Computed values

When tetragonal Pd8Rh in #139 is calculated with DFT (PBEsol), the unit cell volume is 259.8 Å³, the number of atoms in the cell is 18 and the volume per atom is 14.43 Å³.
When GeSc2Se2Te2 in P1 is calculated with PET-OMAD-S (machine-learned potential), the unit cell volume (Z = 2) is 356.6 Å³.
When tetragonal CuFeIr6 in #123 is calculated with DFT (PBEsol), the unit cell volume is 107.9 Å³ and the number of atoms in the cell is 8.
When HfTaO4 in P21/c is calculated with SevenNet-0 (machine-learned potential), the unit cell volume (12 atoms) is 149.3 Å³ and the volume per atom is 12.44 Å³.
We ran r2SCAN meta-GGA on CuWO3F2 in P21/m and found that its unit cell volume (Z = 2) is 177.8 Å³.
We ran PET-OMat-S (machine-learned potential) on monoclinic AgAuCu5In2 in #8 and found that its unit cell volume (Z = 2) is 276.9 Å³ and its volume per atom is 15.39 Å³.
We ran DFT (PBEsol) on Ga2AlPSb2 in I-4m2 and found that its unit cell volume is 309.6 Å³ and its number of formula units Z is 2.
When rhombohedral Al3As3In2P2 in #160 is calculated with DFT-LDA, the unit cell volume (hexagonal axes) is 698.5 Å³ and the number of formula units Z is 3.
We ran MS1 on vacancy-ordered double perovskite Rb2TiCl6 in Fm-3m and found that its unit cell volume is 1059 Å³, its number of formula units Z is 4 and its volume per atom is 29.41 Å³.
When Rb2CuFeCl6 in P-3m1 is calculated with r2SCAN+rVV10, the unit cell volume is 243.5 Å³, the number of atoms in the cell is 10 and the volume per atom is 24.35 Å³.
We ran PET-OMat-S (machine-learned potential) on Ta2Nb3VN6 in P-6m2 and found that its unit cell volume (12 atoms) is 126.2 Å³.
We ran r2SCAN meta-GGA on Ta2Ni3Pd4 in C2/m and found that its unit cell volume is 248.9 Å³ and its number of formula units Z is 2.